Computed values

Crystal	Symmetry	Case	Theory	Result
barite (BaSO4)	-	-	HSE06	calculated band gap 8.1 eV
Cs2NaInH6	Fm-3m, #225	pressure: 1.5 GPa	TPSSh	calculated band gap 2.4 eV
MgIr2Al2	P4/mbm	-	r²SCAN	interband ε2 (3 eV) 7.8; interband ε2 (5 eV) 9.1
Y3NiRu2	P4/mmm, #123	-	r²SCAN	volume 19 Å³ per atom